Calculated properties

We ran PBEsol on C4 Hf2 O3 Zr4 in P2₁/m and found that its conventional cell volume (Z = 2) is 316.4 Å³.

We ran PET-MAD-S 1.6 (machine-learned potential) on Ag5 Sr1 in P6/mmm and found that its conventional cell volume (6 atoms) is 129.6 Å³.

When Cu2 Fe1 Ga3 in P4/mmm is calculated with PBEsol, the conventional cell volume is 75.37 Å³ and the number of atoms in the cell is 6.

When Ag1 Ba2 Li1 P2 in P6̄m2 is calculated with r²SCAN, the conventional cell volume is 155.5 Å³ and the number of formula units Z is 1.

We ran PBEsol on PbGe7 in P3m1 and found that its conventional cell volume is 198.6 Å³, its number of formula units Z is 1 and its volume per atom is 24.83 Å³.

We ran r²SCAN on Ba1 Rh2 Sn2 in Fddd and found that its conventional cell volume is 1013 Å³ and its number of formula units Z is 8.

We ran r²SCAN on Cu2 K1 Nb1 S4 in Ama2 and found that its conventional cell volume is 753.6 Å³ and its number of atoms in the cell is 32.

We ran optB88-vdW on Cd3 S1 Te4 Zn2 in Cm and found that its conventional cell volume is 631.0 Å³ and its number of formula units Z is 2.

When Mn2Ir in P4/mmm is calculated with r²SCAN, the conventional cell volume is 166.3 Å³ and the number of atoms in the cell is 12.

We ran BLYP on SrB2PbSe6 in R-3 and found that its conventional cell volume (hexagonal axes) is 946.3 Å³ and its number of formula units Z is 3.

When Mg2 Y1 in I4/mmm is calculated with PET-OMAD-S (machine-learned potential) (remark: doubtful: it relaxed to a cell whose proportions differ from the given one's by over 8%), the conventional cell volume is 151.2 Å³ and the number of atoms in the cell is 6.

When Ga3 Nb1 Ti4 in I4/mmm is calculated with LDA, the conventional cell volume (16 atoms) is 241.8 Å³.

When fcc gallium is calculated with r²SCAN+rVV10, the conventional cell volume (4 atoms) is 70.20 Å³.

We ran PET-OMat-S (machine-learned potential) on Cl4 Cs2 I2 Te1 in I4/m and found that its conventional cell volume (Z = 2) is 751.5 Å³.

We ran r²SCAN on Hf2 Se1 Te1 in Pc and found that its conventional cell volume is 171.3 Å³, its number of formula units Z is 2 and its volume per atom is 21.41 Å³.

We ran r²SCAN on In2 Pa1 Pd9 in P4/mmm and found that its conventional cell volume (Z = 1) is 198.2 Å³.

When Fe4 Sb12 Th1 in Im3̄ is calculated with r²SCAN, the conventional cell volume is 754.8 Å³ and the number of atoms in the cell is 34.

We ran PBEsol on cubic BaZrO3 in Pm-3m and found that its conventional cell volume (Z = 1) is 73.18 Å³.

We ran PBEsol on O6 Pb2 Si1 Sn1 in R3̄ and found that its conventional cell volume (hexagonal axes) is 349.9 Å³ and its number of formula units Z is 3.

When Ba1 O6 Sn1 Ti1 Zr1 in P4mm is calculated with r²SCAN, the conventional cell volume (10 atoms) is 140.2 Å³.

When Cs2AgBiCl6 double perovskite in Fm-3m is calculated with HSEsol, the conventional cell volume is 1226 Å³ and the number of atoms in the cell is 40.

When cubic perovskite lead metastannate in Pm3̄m is calculated with PBE, the conventional cell volume (Z = 1) is 70.10 Å³.

When As1 In4 N1 Sb2 in R3m is calculated with LDA, the conventional cell volume (hexagonal axes) is 648.4 Å³ and the number of formula units Z is 3.

When 1T-tantalum disulfide is calculated with r²SCAN+D3(BJ), the conventional cell volume (3 atoms) is 57.96 Å³.